DFT results

formula; symmetry; case; functional; remark; result
Ba2V2Se2OF2; I4/mmm, tetragonal; -; PBEsol+DMFT; not the ground state; "largest paramagnetic-state d-shell local moment at long times 2.908 μ_B; largest equal-time local magnetic moment of any d shell 3.010 μ_B"
CoNi3Ag4; R3m; -; PBEsol+DMFT; -; "largest paramagnetic-state d-shell local moment at long times 1.610 μ_B; largest equal-time local magnetic moment of any d shell 1.867 μ_B"
LiTiRhGe; F-43m, cubic; using the LiHfRhGe cell parameters; PBEsol+DMFT; -; "largest paramagnetic-state d-shell local moment at long times 0.000 μ_B; largest equal-time local magnetic moment of any d shell 1.614 μ_B"
LaScFe2O6; R3, rhombohedral; neutral La-site vacancy, 40-atom host supercell; PBEsol+DMFT; -; "largest paramagnetic-state d-shell local moment at long times 4.638 μ_B; largest equal-time local magnetic moment of any d shell 4.674 μ_B"
Zr3CrAl2C2; P3m1; on the lattice of Ta3CrAl2C2; PBEsol+DMFT; -; "largest paramagnetic-state d-shell local moment at long times 0.382 μ_B; largest equal-time local magnetic moment of any d shell 1.958 μ_B; quasiparticle mass enhancement factor m*/mb 1.151"
CoPt3Ti3Al; C222, orthorhombic; -; PBEsol+DMFT; -; "largest paramagnetic-state d-shell local moment at long times 0.197 μ_B; largest equal-time local magnetic moment of any d shell 1.611 μ_B; quasiparticle mass enhancement factor m*/mb 1.209"
MoFe4Au; F-43m; +2% biaxial strain in the (001) plane; PBEsol+DMFT; -; "largest paramagnetic-state d-shell local moment at long times 1.228 μ_B; largest equal-time local magnetic moment of any d shell 2.108 μ_B; quasiparticle mass enhancement factor m*/mb 2.889"
SrRuP; P4/nmm, tetragonal; -1.6% isotropic strain within the (001) plane; PBEsol+DMFT; -; "largest paramagnetic-state d-shell local moment at long times 0.026 μ_B; largest equal-time local magnetic moment of any d shell 1.419 μ_B; quasiparticle mass enhancement factor m*/mb 1.060"
Ti3Cd2; R-3m, rhombohedral; using the Ti3Al2 cell parameters; PBEsol+DMFT; -; "largest paramagnetic-state d-shell local moment at long times 0.500 μ_B; largest equal-time local magnetic moment of any d shell 1.782 μ_B; quasiparticle mass enhancement factor m*/mb 1.436"
Cu5Ni7; P3m1, trigonal; -; PBEsol+DMFT; -; "largest paramagnetic-state d-shell local moment at long times 0.326 μ_B; largest equal-time local magnetic moment of any d shell 1.036 μ_B; quasiparticle mass enhancement factor m*/mb 2.177"
Mn5FeCo6; Cmmm, orthorhombic; -; PBEsol+DMFT; -; "largest paramagnetic-state d-shell local moment at long times 3.264 μ_B; largest equal-time local magnetic moment of any d shell 3.487 μ_B"
full-Heusler ScCo2Sn; -; Hf incorporated on the Sc sublattice, substitution level 1/8; PBEsol+DMFT; -; "largest paramagnetic-state d-shell local moment at long times 0.484 μ_B; largest equal-time local magnetic moment of any d shell 1.423 μ_B"